First-principles data

## TaMoO (P21/c)
r2SCAN results
total magnetic moment: 0.00 μB per formula unit

## Ca₃Y₂P₄ (C2/c)
r2SCAN results
total magnetic moment: 0.00 μB per formula unit

## CuCoF₃ (P1̄)
r²SCAN+U results
total magnetic moment: 0.00 μB per formula unit

## BaMnPF (P4/nmm)
WC results
remark: other calculations of this phase find no net moment
total magnetic moment: 1.42 μB per formula unit

## NiPt₅Co₂ (I4/mmm)
HSE06 results
remark: another spin order may be lower
total magnetic moment: 7.12 μB per formula unit

## KMn₅Se₈ (C2/m)
r2SCAN results
total magnetic moment: 20.00 μB per formula unit

## Bi2Hf35Sn11O96 (P2)
r2SCAN results
total magnetic moment: 0.00 μB per formula unit

## RbSbCl₆ (R3̄)
r²SCAN+rVV10 results
total magnetic moment: 0.00 μB per formula unit

## LaTiTaO₆ (P2₁2₁2₁)
r2SCAN results
total magnetic moment: 0.00 μB per formula unit

## DySnO (P4/nmm)
PBEsol+SOC results
remark: not the ground state
total magnetic moment: 4.75 μB per formula unit

## MnAu₃Al (P2₁/m)
r²SCAN+rVV10 results
remark: other calculations of this phase find no net moment
total magnetic moment: 4.20 μB per formula unit

## ScVSi (P4/nmm)
r2SCAN results
remark: the magnetic order is undecided
total magnetic moment: 0.59 μB per formula unit

## MAX-phase Ti₂GaN
PBEsol results
total magnetic moment: 0.00 μB per formula unit

## ZnAl₄As₄Se (Pmn2₁)
r2SCAN results
total magnetic moment: 0.00 μB per formula unit

## Mg₂FeTi₃N₆ (C2/m)
r2SCAN results
total magnetic moment: 0.00 μB per formula unit

## Zr₄ZnGa₁₀Al (Pmm2)
r²SCAN+rVV10 results
total magnetic moment: 0.00 μB per formula unit

## Nb₄TiC₂N₃ (P6̄m2)
PBE results
total magnetic moment: 0.27 μB per formula unit

## SrFe2O6 (P-31m)
HSE06 results
remark: other calculations of this phase find no net moment
total magnetic moment: 6.00 μB per formula unit

## PuRu₂Sn (Fm3̄m)
r2SCAN results
total magnetic moment: 4.10 μB per formula unit

## MnVCo6Al4 (I4/mmm)
PBEsol results
remark: another spin order may be lower
total magnetic moment: 6.26 μB per formula unit

## FeCoSi₂ (P2₁)
r2SCAN results
total magnetic moment: 1.07 μB per formula unit

## Dy₂ScInO (P4/mmm)
HSE06 results
remark: another spin order may be lower
total magnetic moment: 10.93 μB per formula unit

## AuScGeO₅ (Pmma)
r2SCAN results
total magnetic moment: 0.00 μB per formula unit

## Mn₄Fe₁₀AlB₄ (P4̄2m)
r2SCAN results
total magnetic moment: 33.99 μB per formula unit

## Li₂FeP₄O₁₂ (Pnma)
HSE06 results
remark: the magnetic order is undecided
total magnetic moment: 0.00 μB per formula unit

## UAuSb2 (P4/nmm)
HSE06 results
total magnetic moment: 0.00 μB per formula unit

## Sr2ZrSe4 (Pnma)
r2SCAN results
total magnetic moment: 0.00 μB per formula unit

## MgMnRu₄Ga₂ (P4/mmm)
r2SCAN results
total magnetic moment: 0.00 μB per formula unit

## Hf₃ZrC₄ (Cmmm)
r2SCAN results
total magnetic moment: 0.00 μB per formula unit

## Li₄SmMg₄Cd (P4/m)
r2SCAN results
remark: 4f moments left out
total magnetic moment: 0.00 μB per formula unit

## CdTeO₄ (P2/c)
r2SCAN results
total magnetic moment: 0.00 μB per formula unit

## SiS2 (C2)
r2SCAN results
total magnetic moment: 0.00 μB per formula unit